Calculated properties

P2O2Te in P1, triclinic was studied in r2SCAN+rVV10, where its unit-cell volume (70 atoms) equals 1337 Å³.
Within DFT-r2SCAN, BaRuO3 in R-3m, rhombohedral is found to have a cell volume V (hexagonal axes, 75 atoms) of 1054 Å³ and a volume per atom of 14.06 Å³.
Within DFT-r2SCAN, Ca3GeO in Imma, orthorhombic is found to have a unit-cell volume (Z = 4) of 417.0 Å³.
Within DFT-PBEsol, Co2ZrSi2 in I4/mmm, tetragonal is found to have a volume of the conventional unit cell of 131.4 Å³ and a number of atoms in the cell of 10.
Within DFT-r2SCAN, AgH3NBr in P21/m is found to have a conventional cell volume (12 atoms) of 169.2 Å³.
KCuSe in Cmcm, orthorhombic was studied in HSE03, where its cell volume V equals 433.3 Å³, its number of formula units Z equals 4 and its volume per atom equals 36.11 Å³.
Within OFR2, YZrO2 in P4/mmm is found to have a volume of the conventional unit cell of 50.56 Å³, a number of atoms in the cell of 4 and a volume per atom of 12.64 Å³.
CuAu-I ordered InGaAs2 in P-4m2 was studied in PET-OMAD-S+D3(BJ) (machine-learned potential), where its cell volume V equals 98.48 Å³, its number of atoms in the cell equals 4 and its volume per atom equals 24.62 Å³.
Within PET-OMAD-S (machine-learned potential), Cd4S2SeTe in R3m is found to have a unit cell volume (hexagonal axes) of 666.0 Å³ and a number of atoms in the cell of 24.
Within r2SCAN+rVV10, USeCl in P-1, triclinic is found to have a unit cell volume of 344.5 Å³, a number of atoms in the cell of 12 and a volume per atom of 28.71 Å³.
PuSbSe in P4/nmm, tetragonal was studied in r2SCAN+rVV10, where its unit cell volume (Z = 2) equals 154.3 Å³.
zavaritskite (BiOF) was studied in DFT-r2SCAN, where its unit-cell volume (6 atoms) equals 91.26 Å³.